Computed values

formula, symmetry, system, theory, remark, E_form at the VBM (q = 0) [eV]
In3(PO4)2, I-43d, "O vacancy, site 48e at 0.04 0.38 0.13, in the growth that favours it most", r2SCAN with HSE06 band edges, "further charges may be stable; From another starting structure this defect rearranged the whole cell, so a lower form exists, its energies are upper limits, and its levels may be wrong", 1.11